Q: What does r2SCAN, harmonic, at constant volume give for Hf2TiC2 (C2/m)?
A: The lattice specific heat at 298 K in the harmonic approximation (r2SCAN) is 97.5 J/(mol K).

Task: estimate the r2SCAN result for Ca3PaN4 (P2/c).
Answer: E_above_hull 74 meV per atom, cohesion energy 5.37 eV/atom, N(EF) 0.48 per eV per atom, band value of the electronic specific heat coefficient 9.12 mJ/(mol K²), density 5.56 g/cm^3 and formation energy per atom including spin-orbit coupling -1.430 eV/atom

Task: estimate the r2SCAN result for ordered Ca0.25Ba0.75 (Fm-3m).
Answer: softest optical mode frequency at q = 0 (negative if unstable) 62.94 cm^-1, directionally averaged linear coefficient of thermal expansion (CTE) at 300 K 20.92 10⁻⁶/K, Gruneisen gamma at 300 K 0.821, isobaric heat capacity at 300 K 26.22 J/(mol K) and entropy at 298.15 K 59.36 J/(mol K)

Q: What does r2SCAN give for Cu6Sn5 with 3/12 substitution of Cu atoms by Ni?
A: The relative volume of formation is -7.92 %, the enthalpy of formation is -0.120 eV/atom and the formation energy relative to competing phases is -0.013 eV/atom.